{"formula": "trigonal Pt2SrBaO6", "sg": "P3m1, No. 156", "xc": "r²SCAN", "magnetic moment [μB per formula unit]": 0.00}
{"formula": "orthorhombic Co2Sr3O6", "sg": "Cmce, No. 64", "xc": "r2SCAN+U", "magnetic moment [μB per formula unit]": 0.00}
{"formula": "tetragonal CuSrTe2", "sg": "P4/nmm, No. 129", "xc": "r²SCAN", "magnetic moment [μB per formula unit]": 0.00}
{"formula": "orthorhombic BaLi2Ge", "sg": "Pmmn, No. 59", "xc": "r²SCAN", "magnetic moment [μB per formula unit]": 0.00}
{"formula": "tetragonal TlMn2AgTe4", "sg": "I-42m, No. 121", "xc": "GGA-PBEsol", "magnetic moment [μB per formula unit]": 0.00}
{"formula": "cubic Mn4CdZnS8", "sg": "F-43m, No. 216", "xc": "GGA-PBE", "remark": "another spin order may be lower", "magnetic moment [μB per formula unit]": 8.07}
{"formula": "orthorhombic Sn3GeO8", "sg": "Immm, No. 71", "xc": "rev-vdW-DF2", "magnetic moment [μB per formula unit]": 0.00}
{"formula": "tetragonal WCr3Sb8", "sg": "P422, No. 89", "xc": "PBEsol+SOC", "remark": "another spin order may be lower", "magnetic moment [μB per formula unit]": 8.45}
{"formula": "orthorhombic Mg7Ba6F26", "sg": "Immm, No. 71", "xc": "r2SCAN+rVV10", "magnetic moment [μB per formula unit]": 0.00}
{"formula": "rhombohedral In17PtSe27", "sg": "R3, No. 146", "xc": "r2SCAN+rVV10", "magnetic moment [μB per formula unit]": 0.00}
{"formula": "monoclinic VAgCuBaS4", "sg": "C2, No. 5", "xc": "HSE", "remark": "another spin order may be lower", "magnetic moment [μB per formula unit]": 1.00}
{"formula": "orthorhombic NiY2Si", "sg": "Amm2, No. 38", "xc": "r²SCAN", "magnetic moment [μB per formula unit]": 0.00}
{"formula": "Fe19Si12O48", "sg": "P-1", "xc": "r2SCAN+U", "magnetic moment [μB per formula unit]": 2.00}
{"formula": "monoclinic MoP4", "sg": "C2/c, No. 15", "xc": "r²SCAN", "magnetic moment [μB per formula unit]": 0.00}
{"formula": "tetragonal Cu7Fe", "sg": "I4/mmm, No. 139", "xc": "PBEsol+SOC", "remark": "another spin order may be lower", "magnetic moment [μB per formula unit]": 2.84}
{"formula": "orthorhombic Zn2NiLi6Si3", "sg": "Imm2, No. 44", "xc": "GGA-PBEsol", "magnetic moment [μB per formula unit]": 0.00}
{"formula": "orthorhombic ThTeSe", "sg": "Pnma, No. 62", "xc": "r2SCAN+rVV10", "magnetic moment [μB per formula unit]": 0.00}
{"formula": "monoclinic Zn2Te3O8", "sg": "C2/c, No. 15", "xc": "r²SCAN", "magnetic moment [μB per formula unit]": 0.00}
{"formula": "rhombohedral MoNbMn2O6", "sg": "R3, No. 146", "xc": "r2SCAN+U", "magnetic moment [μB per formula unit]": 7.0}
{"formula": "monoclinic BiGaFe3Cr3", "sg": "Pm, No. 6", "xc": "GGA-PBEsol", "remark": "another spin order may be lower", "magnetic moment [μB per formula unit]": 7.19}
{"formula": "MnPdAs2", "sg": "Pmn21", "xc": "r²SCAN", "magnetic moment [μB per formula unit]": 3.54}
{"formula": "orthorhombic VCaF5", "sg": "Immm, No. 71", "xc": "GGA-PBEsol", "remark": "not the ground state; doubtful: it relaxed to a cell whose proportions differ from the given one's by over 8%", "magnetic moment [μB per formula unit]": 0.00}
{"formula": "trigonal Sn5Te4", "sg": "P-31m, No. 162", "xc": "r2SCAN+rVV10", "magnetic moment [μB per formula unit]": 0.00}
{"formula": "monoclinic Ti3Ge7TcSiF32", "sg": "Cm, No. 8", "xc": "r2SCAN+rVV10", "remark": "the magnetic order is undecided", "magnetic moment [μB per formula unit]": 5.00}
{"formula": "orthorhombic In5Zn2Mg3N5S5", "sg": "Pmc21, No. 26", "xc": "r²SCAN", "magnetic moment [μB per formula unit]": 0.00}
{"formula": "monoclinic InKCs2Cl6", "sg": "C2/m, No. 12", "xc": "r²SCAN", "magnetic moment [μB per formula unit]": 0.00}
{"formula": "SrCaF4", "sg": "P4/mmm", "xc": "r²SCAN", "magnetic moment [μB per formula unit]": 0.00}
{"formula": "tetragonal OsNiLuSi2", "sg": "I-4m2, No. 119", "xc": "r²SCAN", "magnetic moment [μB per formula unit]": 0.00}
{"formula": "TiTa2C3", "sg": "P-3m1", "xc": "r²SCAN", "magnetic moment [μB per formula unit]": 0.00}
{"formula": "ZrAu2Al2", "sg": "F-43m", "xc": "r²SCAN", "magnetic moment [μB per formula unit]": 0.00}
{"formula": "orthorhombic YO2H", "sg": "Pmn21, No. 31", "xc": "r²SCAN", "magnetic moment [μB per formula unit]": 0.00}
{"formula": "orthorhombic GeSi7O16", "sg": "Immm, No. 71", "xc": "r²SCAN", "magnetic moment [μB per formula unit]": 0.00}